{"compound": "Zn₂SSe", "space_group": "P4/mmm", "method": "LDA", "conventional cell volume [Å³]": 66.53, "number of formula units Z": 1}
{"compound": "ScGaF₆", "space_group": "R3̄", "method": "PET-MAD-S 1.6 (machine-learned potential)", "unit cell volume (hexagonal axes, Z = 3) [Å³]": 319.8}
{"compound": "Sr8MgMn3Ge8O4S24", "space_group": "I-4", "method": "r2SCAN", "cell volume [Å³]": 2269, "number of atoms in the cell": 96, "volume per atom [Å³]": 23.64}
{"compound": "Ni₃CdGe₄S₈", "space_group": "Pm", "method": "PBE", "unit cell volume [Å³]": 358.0, "number of atoms in the cell": 16}
{"compound": "InRu2Al3", "space_group": "P4/mmm", "method": "LDA", "unit-cell volume [Å³]": 88.60, "number of formula units Z": 1}
{"compound": "CsIr₂O₄", "space_group": "P2₁/m", "method": "r2SCAN", "unit cell volume (Z = 2) [Å³]": 234.2}
{"compound": "Y2ScGaAlN5", "space_group": "Cm", "method": "PBEsol", "unit cell volume [Å³]": 236.6, "number of atoms in the cell": 20, "volume per atom [Å³]": 11.83}
{"compound": "TaPt₂Cu", "space_group": "Pmmm", "method": "r2SCAN", "unit cell volume (4 atoms) [Å³]": 59.44, "volume per atom [Å³]": 14.86}